{"compound": "rhombohedral Pt3Ag", "space_group": "No. 166", "method": "vdW-DF3-opt1", "unit-cell volume (hexagonal axes) [Å³]": 185.7, "number of atoms in the cell": 12, "volume per atom [Å³]": 15.48}
{"compound": "rhombohedral TiAlO3", "space_group": "No. 161", "method": "MACE-MPA-0 (machine-learned potential)", "unit-cell volume (hexagonal axes, Z = 6) [Å³]": 288.6}
{"compound": "Al3As2P", "space_group": "P3m1", "method": "GFN1-xTB (tight binding)", "unit-cell volume [Å³]": 129.1, "number of atoms in the cell": 6}
{"compound": "orthorhombic SnReF8", "space_group": "No. 65", "method": "DFT (r2SCAN)", "unit-cell volume [Å³]": 255.6, "number of atoms in the cell": 20}
{"compound": "tetragonal InMnOSe", "space_group": "No. 129", "method": "DFT (r2SCAN)", "unit-cell volume (8 atoms) [Å³]": 168.7}
{"compound": "wurtzite CdTe", "method": "MACE-MPA-0 (machine-learned potential)", "unit-cell volume (Z = 2) [Å³]": 147.4}
{"compound": "rock-salt SrS", "space_group": "Fm-3m", "method": "PET-OMAD-S (machine-learned potential)", "unit-cell volume [Å³]": 212.7, "number of formula units Z": 4}
{"compound": "tetragonal LiVO2", "space_group": "No. 141", "method": "r²SCAN+U", "unit-cell volume (Z = 8) [Å³]": 285.8}
{"compound": "orthorhombic Nb3O7F", "space_group": "No. 62", "method": "DFT (r2SCAN)", "unit-cell volume (Z = 4) [Å³]": 622.2}
{"compound": "orthorhombic Li5AlO4", "space_group": "No. 37", "method": "DFT (r2SCAN)", "unit-cell volume [Å³]": 1469, "number of atoms in the cell": 160, "volume per atom [Å³]": 9.180}
{"compound": "monoclinic LiMgAg2Au3", "space_group": "No. 5", "method": "HSE12s", "unit-cell volume [Å³]": 263.2, "number of atoms in the cell": 14, "volume per atom [Å³]": 18.80}
{"compound": "SrSnN2", "space_group": "P4/nmm", "method": "MACE-MPA-0 (machine-learned potential)", "unit-cell volume (8 atoms) [Å³]": 135.3}